Computed values

We ran r²SCAN, with independent particles on InTi2N MAX phase and found that its extinction coefficient k of the film at 365 nm is 2.11 and its thin-film refractive index (n) at λ = 365 nm is 2.55.
When BiPtSc in F-43m, No. 216 is calculated with r²SCAN, with independent particles, the extinction coefficient k of the film at 365 nm is 2.33 and the thin-film refractive index (n) at λ = 365 nm is 2.94.
When Rh2Gd in Fd-3m, No. 227 is calculated with r²SCAN, with independent particles, the extinction coefficient k of the film at 365 nm is 2.94 and the thin-film refractive index (n) at λ = 365 nm is 2.29.